formula  space group  method  lowest Γ-point phonon frequency excluding acoustic modes (imaginary reported as negative) [cm^-1]
Ba3Bi2Se6  R-3m, rhombohedral  rVV10  21.79
BiIn2Se  R-3m, rhombohedral  PBEsol  77.30